monoclinic K3FeS3 (No. 14) by r²SCAN → molecular-field ordering temperature 662 K, Curie–Weiss temperature -684 K, magnon bandwidth 26 meV, spin-wave velocity along the fastest direction 15 km/s, min. magnon speed 3.8 km/s
Ti8V2Fe (C2/m) by r²SCAN → molecular-field ordering temperature 1120 K, Curie–Weiss temperature 1120 K, magnon bandwidth 489 meV
orthorhombic Mg14NiVO16 (No. 47) by r²SCAN → molecular-field ordering temperature 286 K, Curie–Weiss temperature -150 K, magnon bandwidth 89 meV, spin-wave velocity along the fastest direction 29 km/s
monoclinic C5H6MnN2O6 (No. 14) by r2SCAN+U+rVV10 → molecular-field ordering temperature 20 K, Curie–Weiss temperature -23 K, magnon bandwidth 1.9 meV, spin-wave velocity along the fastest direction 0.87 km/s
monoclinic Mn2NbTe3 (No. 11) by r²SCAN → molecular-field ordering temperature 1580 K, Curie–Weiss temperature -1060 K, magnon bandwidth 727 meV, spin-wave velocity along the fastest direction 27 km/s, min. magnon speed 5.1 km/s
orthorhombic Cs2NiCrS4 (No. 70) by r²SCAN → molecular-field ordering temperature 243 K, Curie–Weiss temperature -482 K, magnon bandwidth 260 meV
monoclinic C4H2N2NiO5S (No. 4) by r2SCAN+rVV10 → molecular-field ordering temperature 41 K, Curie–Weiss temperature -36 K, magnon bandwidth 11 meV, spin-wave velocity along the fastest direction 9.7 km/s, min. magnon speed 1.0 km/s
trigonal TiVI6 (No. 162) by r2SCAN+U+rVV10 → molecular-field ordering temperature 81 K, Curie–Weiss temperature -81 K, magnon bandwidth 14 meV, spin-wave velocity along the fastest direction 14 km/s
cubic Ba4Bi3FeO12 (No. 229) by r²SCAN → molecular-field ordering temperature 328 K, Curie–Weiss temperature 328 K, magnon bandwidth 92 meV
Sc5RuIn4 (P4/mmm) by r²SCAN → molecular-field ordering temperature 288 K, Curie–Weiss temperature 229 K
cubic V6MnNi (No. 200) by r²SCAN → molecular-field ordering temperature 234 K, magnon bandwidth 191 meV
monoclinic TlBeCrTe3 (No. 11) by r2SCAN+rVV10 → molecular-field ordering temperature 313 K, Curie–Weiss temperature 296 K, magnon bandwidth 81 meV, spin-wave velocity along the fastest direction 4.1 km/s